With r²SCAN, we obtain for tetragonal Ir₄MgLa₂Ge₃ in P4̄m2 an interband ε2 averaged over 800–2500 nm of 25.
Calculations on tetragonal Pt₄Sc₃Ca in P4/mmm with r²SCAN yield an interband ε2 averaged over 800–2500 nm of 15.
With r²SCAN, we obtain for rhombohedral ZnRh₄Sc₂Y in R3̄m an interband ε2 averaged over 800–2500 nm of 43.
Calculations on orthorhombic CoSmGe₂ in Cmcm with r²SCAN yield an interband ε2 averaged over 800–2500 nm of 23.
With r²SCAN, we obtain for B2 PtSc an interband ε2 averaged over 800–2500 nm of 5.8.
Calculations on tetragonal FeNb₄P in P4/mcc with r²SCAN yield an interband ε2 averaged over 800–2500 nm of 51.
With r²SCAN, we obtain for tetragonal InIrMg₂ in I4̄m2 an interband ε2 averaged over 800–2500 nm of 13.
With r²SCAN, we obtain for rhombohedral Sn₂NiSr in R3̄m an interband ε2 averaged over 800–2500 nm of 15.
With r²SCAN, we obtain for tetragonal Ir₄LaBaGe₄ in P4/mmm an interband ε2 averaged over 800–2500 nm of 17.
With r²SCAN, we obtain for tetragonal SnRh₂BaP in I4mm an interband ε2 averaged over 800–2500 nm of 20.
Calculations on orthorhombic Ru₅V₃ in Pbam with r²SCAN yield an interband ε2 averaged over 800–2500 nm of 52.
With r²SCAN, we obtain for monoclinic Au₂Pd₈Ta in C2/m an interband ε2 averaged over 800–2500 nm of 60.
Calculations on monoclinic In₆Zr₅Mg in C2/m with r²SCAN yield an interband ε2 averaged over 800–2500 nm of 30.
Calculations on Pd4Bi in Imma with r²SCAN yield an interband ε2 averaged over 800–2500 nm of 52.
Calculations on monoclinic Sn₃Rh₄As in Pm with r²SCAN yield an interband ε2 averaged over 800–2500 nm of 20.
With r²SCAN, we obtain for CaTaRh in P4/nmm an interband ε2 averaged over 800–2500 nm of 12.
With r²SCAN, we obtain for tetragonal Rh₄Mg₃As in I4/mmm an interband ε2 averaged over 800–2500 nm of 24.
With r²SCAN, we obtain for orthorhombic Pt₆Sr₂GeP in Pmmn an interband ε2 averaged over 800–2500 nm of 39.
With r²SCAN, we obtain for La2Au2Ge3 in Cmcm an interband ε2 averaged over 800–2500 nm of 31.
Calculations on tetragonal AgPt₄Sr₂As₃ in P4̄m2 with r²SCAN yield an interband ε2 averaged over 800–2500 nm of 18.
With r²SCAN, we obtain for orthorhombic AlTaZr₂ in Pmmm an interband ε2 averaged over 800–2500 nm of 31.
Calculations on orthorhombic PdScSi₂ in Cmcm with r²SCAN yield an interband ε2 averaged over 800–2500 nm of 24.
With r²SCAN, we obtain for tetragonal PtNi₂Cr in I4̄m2 an interband ε2 averaged over 800–2500 nm of 61.
With r²SCAN, we obtain for orthorhombic CuScB in Cmcm an interband ε2 averaged over 800–2500 nm of 9.9.